Q: What does DFT-PBEsol give for La₂I (P-3m1) (remark: the magnetic order is undecided)?
A: The total spin moment is 0.52 μB per formula unit.

Q: What does DFT-PBEsol give for V4GaS8 (F-43m)?
A: The net magnetic moment is 4.29 μB/formula unit.

Task: estimate the DFT-r2SCAN result for CaHfO₃ (Imma).
Answer: net magnetic moment 0.00 μB per formula unit

Q: What does DFT-r2SCAN give for BaSi₇N₁₀ (Pc)?
A: The magnetic moment is 0.00 μB per formula unit.

Task: estimate the PBE+U result for KCrGeO₄ (P2₁3) (remark: another spin order may be lower).
Answer: total magnetization per formula unit 3.00 μB

Task: estimate the DFT-PBE result for Y₂AuIn (Fm-3m).
Answer: magnetic moment 0.00 μB/formula unit

Q: What does DFT-r2SCAN give for Pa2OsAs (R-3m)?
A: The M_tot is 0.00 μB per formula unit.

Task: estimate the r2SCAN+rVV10 result for Ag₂TaNbTe₅ (C2/m).
Answer: magnetic moment per formula unit 0.00 μB

Task: estimate the r2SCAN+U result for Na₃Cu₇O₅ (P-62c).
Answer: total magnetic moment 0.00 μB/formula unit

Task: estimate the vdW-DF-cx result for RhTe (R-3m).
Answer: magnetic moment 0.00 μB per formula unit

Q: What does r2SCAN+U give for Co₄B₂S₆O₂₅ (P-1)?
A: The magnetic moment is 0.00 μB per formula unit.

Task: estimate the DFT-r2SCAN result for Cd2Au2O7 (Fd-3m).
Answer: total spin moment 0.00 μB/formula unit

Q: What does r2SCAN+rVV10 give for Li₂Ca₆Mg₃ZrS₁₂ (C2)?
A: The total spin moment is 0.00 μB per formula unit.

Q: What does DFT-PBE give for Pr₃Mg₃Cu₂Ag (P-62m) (remark: 4f moments left out)?
A: The total spin moment per formula unit is 0.00 μB.

Task: estimate the DFT-HSE06 result for MnGe₂F₆ (P-1) (remark: another spin order may be lower).
Answer: total spin moment 5.00 μB/formula unit

Task: estimate the DFT-r2SCAN result for PbPtTeO₆ (P-31c).
Answer: magnetic moment per formula unit 0.00 μB

Q: What does DFT (LDA) give for NbRhCo2Ni2 (Imm2) (remark: another spin order may be lower)?
A: The magnetic moment is 1.68 μB per formula unit.

Task: estimate the DFT-PBE result for trirutile LiTaWO₆.
Answer: magnetic moment per formula unit 0.00 μB

Task: estimate the r2SCAN+rVV10 result for wurtzite AlAs (P63mc).
Answer: M_tot 0.00 μB per formula unit

Task: estimate the r2SCAN-L result for Sn₃VS₂Se₆ (P3m1) (remark: another spin order may be lower).
Answer: M_tot 1.10 μB per formula unit

Task: estimate the DFT-r2SCAN result for Li4CaTeI4 (P3m1).
Answer: net moment 0.00 μB/formula unit

Task: estimate the DFT-r2SCAN result for Nb₃RuPt₂ (Pmma).
Answer: magnetic moment 0.00 μB per formula unit

Task: estimate the DFT-r2SCAN result for Zr₂Cu₂Si₃ (Cmcm).
Answer: net moment per formula unit 0.00 μB

Q: What does DFT-r2SCAN give for Ti₆Co₂Ni (Fmmm)?
A: The total magnetic moment is 1.56 μB/formula unit.

Task: estimate the vdW-DF3-opt2 result for Zn₂P₂Se₆ (P-31m).
Answer: net moment 0.00 μB/formula unit

Task: estimate the DFT-r2SCAN result for Fe₄Pt (I4/m).
Answer: net magnetic moment 11.91 μB/formula unit

Task: estimate the r2SCAN+rVV10 result for Cs₂CoPd₂S₄ (Fmmm).
Answer: total magnetic moment 0.00 μB/formula unit

Q: What does r2SCAN+rVV10 give for SrInAlSe4 (Ama2)?
A: The net magnetic moment is 0.00 μB/formula unit.

Q: What does DFT-r2SCAN give for Pd₅Sn₃ (P6₃/mcm)?
A: The magnetic moment is 0.00 μB per formula unit.

Q: What does DFT-r2SCAN give for CeFe₂GeC (Cmcm)?
A: The total spin moment per formula unit is 0.00 μB.

Task: estimate the DFT-r2SCAN result for Mn3Ga5 (Pmmm) (remark: another spin order may be lower).
Answer: magnetic moment 9.96 μB/formula unit

Q: What does DFT-r2SCAN give for Y₂CSe (P6₃/mmc)?
A: The M_tot is 0.00 μB per formula unit.